[r2SCAN+U] CNa2O7PV in P21, #4: electron density of states mass = 13 m_e, effective density of conduction states at 300 K = 1.2e+21 per cm³, distance to the next conduction band of its spin = 0.00 eV, distance to the conduction bottom of the other spin = 1.24 eV, hole mass = 7.8 m_e, hole density of states mass = 4.9 m_e
[r2SCAN+rVV10] cubic Rb3AuO(110)/monoclinic HfSe3(001) junction: work of separation = 0.55 J/m², shortest distance across = 3.42 Å
[SG4] BiInS3 in Pnma, #62 (remark: doubtful: it includes the strain energy of another functional's geometry): formation energy = -0.45 eV per atom
[r2SCAN+rVV10] orthorhombic LaRh(010)/cubic BaSnO3(100) junction, lattice match 3 (remark: this method failed a lab check: work of separation): work of separation = 3.19 J/m²
[r2SCAN] In5La3Pd in P-62m, #189: colour CIELAB (L*) = 80, colour CIELAB (a*) = 2, colour CIELAB (b*) = 2, colour CIELAB (C*) = 3
[r2SCAN+rVV10] luzonite-type As4Ga3In: distance to the next valence band = 0.00 eV
[r2SCAN] Cu5MgZn2 in P4/mmm, #123: mean Bader basin volume (Mg) = 5.3 Å³, mean Bader basin volume (Cu) = 13.9 Å³, mean Bader basin volume (Zn) = 13.6 Å³
[HSE06+SOC] AgAlGeTe4 in I-4, electrons: highest power factor over relaxation time (300 K) = 2.5 ×10¹⁰ W/(m K² s), highest power factor over relaxation time (600 K) = 9.6 ×10¹⁰ W/(m K² s), highest power factor over relaxation time (900 K) = 16 ×10¹⁰ W/(m K² s)
[r2SCAN] Hf2N2Rh in I4/mmm, #139: phonon-limited resistivity at 300 K = 16.0 μΩ cm
[r2SCAN] GeSn3Sr2Zn4 in P-4m2, #115: electrons per atom (filled shells, Ge 4s) = 1.8, band centre from the Fermi level (filled shells, Ge 4s) = -8.20 eV, electrons per atom (filled shells, Ge 4p) = 3.4, band centre from the Fermi level (filled shells, Ge 4p) = -2.97 eV
[r2SCAN with HSE06 band edges] BaO3Sr2 in Immm, #71, substitutional lithium impurity at the strontium site (remark: further charges may be stable): transition level above valence band (0/-1) = 0.51 eV, transition level below conduction band (0/-1) = 3.41 eV
[r2SCAN] Eu2O5Ti in Pnma, #62: rms displacement along one axis at 0 K (Eu) = 0.031 Å, rms displacement along one axis at 0 K (Ti) = 0.037 Å, rms displacement along one axis at 0 K (O) = 0.057 Å
[r2SCAN with HSE06 band edges] Co3InS2Sn in R-3m, #166, substitutional oxygen impurity at the sulfur site, in the growth that favours it most: formation energy with Fermi level in mid gap = 1.14 eV
[MACE-MPA-0 (machine-learned potential)] Sr2YFeO6 in Fm-3m (remark: not the ground state): lowest optical phonon at the zone centre (negative if imaginary) = -138.9 cm⁻¹
[r2SCAN+U] BaF8Sn2V in P-1, #2: shear modulus = 20.1 GPa, Young's modulus = 50.4 GPa, Poisson ratio = 0.25, density = 4.89 g/cm³, hydrostatic bulk modulus = 30.3 GPa, universal anisotropy index = 1.6
[r2SCAN] AuBa6PdPt2 in R3, #146: field gradient Vzz (Pd) = -1.62 ×10²¹ V/m², field gradient's asymmetry (Pd) = 0.00, quadrupole coupling size (Pd) = 25.9 MHz, highest NQR line (Pd) = 7.78 MHz
[r2SCAN+rVV10] Si3As4O12 in C2: cohesive energy = 5.27 eV/atom
[r2SCAN+U] Sr2CoUO6 in P21/c: Curie Weiss temperature = 16 K
[r2SCAN] Li2Se2O7 in P-1, (010) surface: surface ionization energy = 8.30 eV
[HSE06] CrO6PuRa2 in Fm-3m, #225: calculated band gap = 2.46 eV
[PBEsol+U] MgNb3O8 in Cm, #8 (remark: signs depend on the cell's orientation): piezoelectric stress coefficient (e31) = 0.02 C/m², piezoelectric stress coefficient (e32) = -0.34 C/m², piezoelectric stress coefficient (e33) = -0.20 C/m², piezoelectric stress coefficient (e35) = -0.12 C/m²
[r2SCAN+rVV10 shifted to the HSE06 gap] Ag2IF·H2O in P21, #4: calculated onset above band gap = 0.08 eV, onset of direct absorption at 10 per μm = 3.35 eV, direct absorption at 589 nm = 0.00 per μm, efficiency of an ideal solar cell 0.5 μm thick by direct absorption = 14.7 %
[PET-OMat-S (machine-learned potential)] Cu2FeIr in P4mm, #99 (remark: not the ground state): lowest optical phonon at the zone centre (negative if imaginary) = 117.7 cm⁻¹
[r2SCAN] AuErNi4 in F-43m, #216: site moments without 4f moments (Er) = -0.06 μB, site moments without 4f moments (Ni) = 0.40 μB
[r2SCAN] As2HfTi in P63mc, #186: volume = 18.6 Å³ per atom
[r2SCAN] AlN2Zr4 in Cmcm, #63: permittivity at 633 nm (ε1) = 1.5, permittivity at 633 nm (ε2) = 17
[r2SCAN] MnS3Y in Pnma, #62: mean Bader basin volume (Y) = 14.2 Å³, mean Bader basin volume (Mn) = 10.0 Å³, mean Bader basin volume (S) = 24.6 Å³
[PBEsol] AgBr3Cl3KRe in P1, #1: largest spin moment on one atom = 2.087 μB, energy of mixing from KAgReCl6 and KAgReBr6 in the P312 structure = -1.872 meV/atom
[PBEsol+DMFT at 600 K with U = 7.7 eV, no U on the anions and a fixed double counting, paramagnetic] Ni4Sb in I4/m, #87, u: 7.7, double counting: fixed, bands: pbesol, kelvin: 600: paramagnet's gap by DMFT = 0.0 eV, mass enhancement by DMFT = 1.47, electronic heat capacity coefficient γ by DMFT, per formula unit = 13.2 mJ/(mol K²), paramagnet's largest lasting local moment along one axis by DMFT = 0.10 μB, largest instantaneous local moment along one axis by DMFT = 0.97 μB
[r2SCAN+SOC] Hf2FeGa3 in P63/mmc: magnetic anisotropy constant = -4.38 MJ/m³, magnetic anisotropy energy = -2.6 meV per magnetic atom
[r2SCAN] Ga2InLa in P4/mmm, #123: quadrupole coupling size (In) = 195 MHz, highest NQR line (In) = 32.5 MHz, field gradient Vzz (Ga) = 7.25 ×10²¹ V/m², field gradient's asymmetry (Ga) = 0.17, quadrupole coupling size (Ga) = 30.0 MHz, highest NQR line (Ga) = 15.1 MHz
[r2SCAN+rVV10 with HSE06 band edges] monoclinic MgWO4(010)/cubic Ca3SnO(100) heterostructure: valence offset (film less substrate) = -5.09 eV, conduction offset (film less substrate) = -0.517 eV